Calculated properties

| Formula | Space group | Case | Theory | Remark | Result | experimental value |
|---|---|---|---|---|---|---|
| Co₃Fe₅ | R-3m | copper incorporated on the iron sublattice (Cu_{Fe}) (next to 8 Fe), 1 out of 20 | AM05 | - | electronic density of states near the Fermi level (within about 0.4 eV) 0.739 states/eV per atom; spin polarization P close to the Fermi level -52.76 %; net magnetic moment of the simulation cell (spin only) 71.6 μ_B; largest single-site spin moment (m_max) 2.728 μ_B | - |
| Tb₃NS₃ | Pnma | - | r²SCAN | - | elastic modulus c11 122 GPa; elastic modulus c12 46.2 GPa; elastic modulus c13 46.0 GPa; elastic modulus c22 163 GPa; elastic modulus c23 56.2 GPa; elastic modulus c33 94.9 GPa | - |
| Ni₅Si₃ | P6₃/mcm | - | r²SCAN | - | G 65.6 GPa; E-modulus 176 GPa; Poisson's ratio σ 0.34; ρ 7.05 g/cm³; inverse volume compressibility 187 GPa; AU 0.76 | Ni5Si3 (phase not stated): Young's modulus = 176.58 GPa |
| sperrylite (PtAs₂) | - | - | r²SCAN | - | principal component of the electric field gradient at the arsenic site 6.83 ×10²¹ V/m²; asymmetry parameter η of the As EFG tensor 0.00; As quadrupolar coupling magnitude 51.4 MHz; maximum arsenic nuclear quadrupole resonance (NQR) frequency 25.7 MHz | - |
| GaVTi₂C | P4/mmm | - | r²SCAN | - | average net Bader charge per Ti atom 1.37 e; average net Bader charge per V atom 0.90 e; average net Bader charge per Ga atom -1.38 e; average net Bader charge per C atom -2.25 e | - |
| FeMn₄Ti₅(001) surface | P4/mmm | outermost layer Ti, subsurface Mn, Ti, Mn and Ti | r²SCAN | - | work function 3.57 eV | - |
| AuSbP₂O₈ | C2/m | - | r²SCAN | - | occupation n_5d per Au atom 9.6; normalized first moment of the occupied Au 5d projected density of states about the VBM -0.79 eV; occupation n_5s per Sb atom 0.7; normalized first moment of the occupied Sb 5s projected density of states about the VBM -12.00 eV; occupation n_5p per Sb atom 1.1; normalized first moment of the occupied Sb 5p projected density of states about the VBM -8.60 eV | - |
| Hf3Zr5C4S2O2 | Pm | - | r²SCAN | - | ρ 8.494 g/cm³; average nearest-neighbor distance ⟨dNN⟩ 2.331 Å; lattice parameter along the a axis 5.806 Å; b-axis lattice constant 3.345 Å; cell parameter along the c axis 11.60 Å; β (conventional cell) 99.71 deg | - |
| ZrHf₂Mg₃N₆ | C2/m | - | r²SCAN | - | static relative permittivity 45.3 | - |
| TaSi3CGe3 | P3m1 | - | SCAN+rVV10 | - | volume 18.4 Å³/atom | - |
| Au₂Rb₂Se₃S | Amm2 | - | r²SCAN+rVV10 | doubtful: it includes the strain energy of another functional's geometry | RbAuS₂–RbAuSe₂ mixing energy (P4/mbm endmembers as reference) 3.758 meV/atom | - |
| Na₂Ba₂B₁₀O₁₉H₂ | C2 | conduction-band electrons | HSE06 with spin–orbit coupling | - | max. power factor/τ (T = 300 K) 3.3 ×10¹⁰ W/(m K² s); max. power factor/τ (T = 600 K) 8.8 ×10¹⁰ W/(m K² s); max. power factor/τ (T = 900 K) 15 ×10¹⁰ W/(m K² s) | - |